First-principles data

When C$_{13}$H$_{9}$BrO [P-1, triclinic] is calculated with r²SCAN+rVV10, the mean net atomic charge of C from Bader analysis is 0.04 e, the mean net atomic charge of H from Bader analysis is 0.08 e, the mean net atomic charge of O from Bader analysis is -1.18 e and the mean net atomic charge of Br from Bader analysis is -0.09 e. When C$_{12}$H$_{12}$N$_{2}$OS [P2$_{1}$, monoclinic] is calculated with r²SCAN+rVV10, the mean net atomic charge of C from Bader analysis is 0.19 e, the mean net atomic charge of H from Bader analysis is 0.13 e, the mean net atomic charge of O from Bader analysis is -1.12 e, the mean net atomic charge of N from Bader analysis is -1.31 e and the mean net atomic charge of S from Bader analysis is -0.03 e. We ran r2SCAN meta-GGA on LiAu2Zn2 [C2/m] and found that its mean net atomic charge of Li from Bader analysis is 0.86 e, its mean net atomic charge of Au from Bader analysis is -0.80 e and its mean net atomic charge of Zn from Bader analysis is 0.37 e. When La2CoNi3 [R-3m] is calculated with r2SCAN meta-GGA, the mean net atomic charge of La from Bader analysis is 1.10 e, the mean net atomic charge of Co from Bader analysis is -0.45 e and the mean net atomic charge of Ni from Bader analysis is -0.58 e. When CuBa$_{8}$Si$_{16}$ [Pm, monoclinic] is calculated with r2SCAN meta-GGA, the mean net atomic charge of Ba from Bader analysis is 1.33 e, the mean net atomic charge of Cu from Bader analysis is -0.53 e and the mean net atomic charge of Si from Bader analysis is -0.63 e. We ran r2SCAN meta-GGA on TaNdO$_{4}$ [P2/c, monoclinic] and found that its mean net atomic charge of Nd from Bader analysis is 2.28 e, its mean net atomic charge of Ta from Bader analysis is 2.96 e and its mean net atomic charge of O from Bader analysis is -1.31 e. We ran r2SCAN meta-GGA on ZnNiTi$_{4}$ [P4/mmm, tetragonal] and found that its mean net atomic charge of Ni from Bader analysis is -1.46 e and its mean net atomic charge of Zn from Bader analysis is -1.09 e. We ran r²SCAN+rVV10 on Pb2CdUS6 [R3] and found that its mean net atomic charge of Pb from Bader analysis is 1.14 e, its mean net atomic charge of Cd from Bader analysis is 1.04 e, its mean net atomic charge of U from Bader analysis is 2.17 e and its mean net atomic charge of S from Bader analysis is -0.92 e.